Calculated properties

Task: estimate the r²SCAN result for Si3H4 in P21/m.
Answer: calculated E_gap 2.69 eV

Q: What does HSE give for PdC4N2H6Br2 in P21/c?
A: The calculated E_gap is 3.62 eV.

Task: estimate the HSE result for Pd8Au2Sn in C2/m.
Answer: calculated E_gap 0.00 eV

Q: What does r²SCAN give for PtInGa in Pnma?
A: The calculated E_gap is 0.00 eV.

Q: What does HISS+SOC give for TiTaW2 in F-43m?
A: The calculated E_gap is 0.00 eV.

Q: What does HSE give for C17H16N2 in I41?
A: The calculated E_gap is 4.25 eV.

Q: What does BEEF-vdW give for Co7Ni in P-6m2 (using the Co7Pd cell parameters)?
A: The calculated E_gap is 0.00 eV.

Q: What does GW (G₀W₀@r²SCAN) give for SiGe in P-6m2 (+1.5% (10-10) biaxial strain, out-of-plane dimension fixed)?
A: The calculated E_gap is 0.92 eV.
Experiment gives Si0.5Ge0.5 (alloy, amorphous) an optical gap of 1.45 eV (film, hydrogenated a-Si,Ge:H, about 50 at.% Ge, glow discharge, Tauc plot).

Task: estimate the HSE result for K2NbBrCl6 in P1.
Answer: calculated E_gap 1.66 eV

Q: What does r²SCAN give for Sr6TeS4Se in C2/m?
A: The calculated E_gap is 2.51 eV.

Task: estimate the HSE result for KNaSb2O4 in C2.
Answer: calculated E_gap 2.99 eV

Task: estimate the rVV10 result for C12H12N2Te2 in P-1 (at a pressure of 3 GPa).
Answer: calculated E_gap 0.95 eV

Task: estimate the r²SCAN+D3(BJ) result for the (11-20) surface of Y2SnC in R-3m (7.2 Å thin film).
Answer: calculated E_gap 0.00 eV

Q: What does HSE give for TaV3O8 in R-3 (using the TaIr3O8 cell parameters)?
A: The calculated E_gap is 0.00 eV.

Q: What does r²SCAN give for delta-Pd2Al3?
A: The calculated E_gap is 0.00 eV.

Task: estimate the HSE result for PbAlCl5 in C2/c.
Answer: calculated E_gap 4.05 eV